{"compound": "CoAg2SiTe4", "space_group": "I-42m", "system": "under biaxial strain of +0.8% in the (001) plane", "method": "mBEEF", "calculated band gap [eV]": 0.00}
{"compound": "Zn6Ba3Si4TeO20", "space_group": "C2/m", "method": "r²SCAN", "elastic constant (C46) [GPa]": 4.4}
{"compound": "CdSrS2O8", "space_group": "R-3", "method": "PBEsol", "elastic constant C33 [GPa]": 74.21, "elastic constant C44 [GPa]": 36.11, "Poisson's ratio (Hill average)": 0.298, "longitudinal speed of sound in a polycrystal [km/s]": 4.812, "transverse speed of sound in a polycrystal [km/s]": 2.583, "elastic Debye temperature [K]": 370.2}
{"compound": "Ga3PdV4", "space_group": "P-4m2", "system": "double counting: fixed, bands: pbesol, kelvin: 600", "method": "PBEsol+DMFT at 600 K with a fixed double counting, paramagnetic", "paramagnet's gap by DMFT [eV]": 0.0, "mass enhancement by DMFT": 1.38, "electronic heat capacity coefficient γ by DMFT, per formula unit [mJ/(mol K²)]": 27.1, "paramagnet's largest lasting local moment along one axis by DMFT [μB]": 0.36, "largest instantaneous local moment along one axis by DMFT [μB]": 1.91}
{"compound": "Rh2Ca5", "space_group": "C2/m", "method": "r²SCAN", "mean Bader charge (Ca) [e]": 0.96, "mean Bader charge (Rh) [e]": -2.41}
{"compound": "BiHoTe3", "space_group": "R3m", "method": "HSE06+D3", "remark": "4f levels left out", "calculated least direct gap [eV]": 1.27}
{"compound": "RhPd3Pt2", "space_group": "P4/mmm", "method": "r²SCAN", "colour CIELAB (L*)": 89, "colour CIELAB (a*)": 0.00, "colour CIELAB (b*)": 4, "colour CIELAB (C*)": 4}
{"compound": "Fe4NiAl2", "space_group": "R-3m", "system": "at 2 GPa", "method": "PBEsol", "lattice constant a [Å]": 3.964, "lattice constant c [Å]": 17.34, "density [g/cm³]": 7.093, "mean distance to the nearest neighbour [Å]": 2.401, "mean distance from the Ni site to its 8 nearest neighbours [Å]": 2.446}